Crystal	Space group	Functional	Result
UFeGa	P-62m	r2SCAN	(ρλ)_max (worst transport axis) 17.4 ×10⁻¹⁶ Ω m²; current spin polarisation P -46 %
Hf15Zr	P-6m2	r2SCAN	(ρλ)_max (worst transport axis) 15.6 ×10⁻¹⁶ Ω m²
scandium tin bismuth nitride (Sc4SnBiN2)	P-6m2	r2SCAN	(ρλ)_max (worst transport axis) 52.2 ×10⁻¹⁶ Ω m²
scandium iridium boride (Sc2Ir5B4)	Fmmm	r2SCAN	(ρλ)_max (worst transport axis) 24.7 ×10⁻¹⁶ Ω m²
Ti-Pt-Al compound Ti2PtAl	Immm	r2SCAN	(ρλ)_max (worst transport axis) 21.4 ×10⁻¹⁶ Ω m²
Fe1 P1 Se1	Pmn21	r2SCAN	(ρλ)_max (worst transport axis) 124 ×10⁻¹⁶ Ω m²
Ta-W-Rh compound Ta3W2Rh	P4/mmm	r2SCAN	(ρλ)_max (worst transport axis) 16.2 ×10⁻¹⁶ Ω m²
titanium palladium nitride (Ti3PdN)	Imma	r2SCAN	(ρλ)_max (worst transport axis) 30.6 ×10⁻¹⁶ Ω m²
tetragonal Fe3B	I-4	r2SCAN	(ρλ)_max (worst transport axis) 17.7 ×10⁻¹⁶ Ω m²; current spin polarisation P 75 %
Mg4ZrAu5	P4/mmm	r2SCAN	(ρλ)_max (worst transport axis) 16.9 ×10⁻¹⁶ Ω m²; current spin polarisation P -1 %
Ti-Cr compound TiCr	P63/mmc	r2SCAN	(ρλ)_max (worst transport axis) 94.4 ×10⁻¹⁶ Ω m²
Ca-Cu-Sn compound Ca2CuSn	P4/mmm	r2SCAN	(ρλ)_max (worst transport axis) 44.9 ×10⁻¹⁶ Ω m²
La-Sc-Ir compound LaScIr	Pnma	r2SCAN	(ρλ)_max (worst transport axis) 22.4 ×10⁻¹⁶ Ω m²
Sb1 Se2 Zr2	R-3m	r2SCAN+rVV10	(ρλ)_max (worst transport axis) 192 ×10⁻¹⁶ Ω m²
W-Mo compound W4Mo5	I4/mmm	r2SCAN	(ρλ)_max (worst transport axis) 8.15 ×10⁻¹⁶ Ω m²
ZrNi2Ga3	P6/mmm	r2SCAN	(ρλ)_max (worst transport axis) 14.7 ×10⁻¹⁶ Ω m²
silver indium tin sulfide (Ag2InSnS4)	Pmn21	r2SCAN+rVV10	(ρλ)_max (worst transport axis) 748 ×10⁻¹⁶ Ω m²
Sc-Pd-In compound Sc2PdIn8	P4/mmm	r2SCAN	(ρλ)_max (worst transport axis) 27.7 ×10⁻¹⁶ Ω m²
V6Fe5Ru	Immm	r2SCAN	(ρλ)_max (worst transport axis) 12.3 ×10⁻¹⁶ Ω m²; current spin polarisation P 19 %
Ca-Pd-Au compound Ca4PdAu	P4/mmm	r2SCAN	(ρλ)_max (worst transport axis) 26.0 ×10⁻¹⁶ Ω m²
La-Au-Ga compound LaAuGa	P-6m2	r2SCAN	(ρλ)_max (worst transport axis) 29.7 ×10⁻¹⁶ Ω m²
titanium niobium germanide (TiNb2Ge6)	C222	r2SCAN	(ρλ)_max (worst transport axis) 25.3 ×10⁻¹⁶ Ω m²
Ni-Pt-Au compound NiPt4Au	P4/mmm	r2SCAN	(ρλ)_max (worst transport axis) 10.5 ×10⁻¹⁶ Ω m²; current spin polarisation P 14 %
Ca-Pd-Ga compound Ca2PdGa	P21/m	r2SCAN	(ρλ)_max (worst transport axis) 57.5 ×10⁻¹⁶ Ω m²; current spin polarisation P -18 %